First-principles data

Compound & Space group & System & Theory & Result & experiment \\
\hline
AgAu6Bi & P4/mmm & - & r2SCAN & theoretical band gap with spin-orbit coupling 0.00 eV & - \\
sodium thallium rhodium fluoride (NaTlRhF₆) & P4₂nm & - & HSE06 & theoretical band gap with spin-orbit coupling 0.00 eV & - \\
intermetallic LaCoSn₃ & I4mm & - & r2SCAN & theoretical band gap with spin-orbit coupling 0.00 eV & - \\
K4PaPu3O12 & I4/mmm & - & r2SCAN & theoretical band gap with spin-orbit coupling 0.32 eV & - \\
SiBiP & Pc & - & HSE06 & theoretical band gap with spin-orbit coupling 0.00 eV & - \\
As₂S₂.₆₂₅O₀.₃₇₅ & P2₁/c & configurationally random alloy & HSE06 & theoretical band gap with spin-orbit coupling 2.91 eV & - \\
Ca₂YbBN₃ & P4/mmm & - & r2SCAN & theoretical band gap with spin-orbit coupling 0.00 eV & - \\
copper palladium telluride (CuPdTe₄) & P2/m & - & r2SCAN+rVV10 & theoretical band gap with spin-orbit coupling 0.00 eV & - \\
Bi15Po2O16Cl15 & Cm & - & HSE06+D3 & theoretical band gap with spin-orbit coupling 1.35 eV; density 8.11 g/cm³; energy above competing phases 34 meV/atom & - \\
U₂₀Si₁₆C₃ & P6/mmm & - & r2SCAN & theoretical band gap with spin-orbit coupling 0.00 eV & - \\
ordered scheelite-type bismuth iron molybdate & - & - & HSE06 & theoretical band gap with spin-orbit coupling 3.43 eV & - \\
CdSnₓSi₁₋ₓP₂ (x = 0.233) & I-42d & configurationally random alloy & HSE06 & theoretical band gap with spin-orbit coupling 1.97 eV & - \\
ordered ScMg₀.₅Zn₀.₅Au₂ & R-3m & - & r2SCAN & theoretical band gap with spin-orbit coupling 0.00 eV & - \\
sodium indium iridium sulfide (Na₄InIr₃S₈) & R-3m & - & HSE06 & theoretical band gap with spin-orbit coupling 2.26 eV & - \\
palladium platinum gold telluride (PdPtAuTe₄) & Imma & - & HSE06 & theoretical band gap with spin-orbit coupling 0.00 eV & - \\
cobalt gold nitride (Co₃AuN) & Pm-3m & - & r2SCAN & theoretical band gap with spin-orbit coupling 0.00 eV & - \\
yttrium bismuth sulfide (Y₅Bi₃S) & P6₃/mcm & - & r2SCAN+rVV10 & theoretical band gap with spin-orbit coupling 0.00 eV & - \\
RhTa3S6 & P6322 & - & r2SCAN & theoretical band gap with spin-orbit coupling 0.00 eV & - \\
intermetallic Ti₄TaRh₃ & P4/mmm & - & r2SCAN & theoretical band gap with spin-orbit coupling 0.00 eV & - \\
rubidium neptunium vanadium selenide (Rb₃NpV₂Se₆) & C2/m & - & r2SCAN+rVV10 & theoretical band gap with spin-orbit coupling 0.00 eV & - \\
filled skutterudite YbFe₄Sb₁₂ & - & - & r2SCAN & theoretical band gap with spin-orbit coupling 0.00 eV & band gap 0 eV (filled skutterudite, a metal, no gap) \\
Cu₁₆Zn₈TiSi₇Te₁₆S₁₆ & P2 & - & r2SCANh & theoretical band gap with spin-orbit coupling 1.39 eV; density 5.12 g/cm³; energy above competing phases 56 meV/atom & - \\
SnNb3S6 & P6322 & - & HSE06 & theoretical band gap with spin-orbit coupling 0.00 eV & - \\
manganese tin oxide (MnSnO₄) & I-4m2 & - & r2SCAN+U & theoretical band gap with spin-orbit coupling 0.00 eV & - \\